Within r2SCAN+rVV10, a La2SiO5(100)/RuP2(010) stack is found to have an interfacial work of separation of 0.873 J m-2, a smallest cross-interface atomic separation of 1.65 angstrom and an interface dipole potential of -2.92 eV.

a NiSi(011)/Nb5B6(010) stack was studied in r2SCAN+rVV10, where its interfacial work of separation equals 4.54 J m-2, its smallest cross-interface atomic separation equals 2.21 angstrom and its work function of NiSi minus that of Nb5B6 equals 0.800 eV.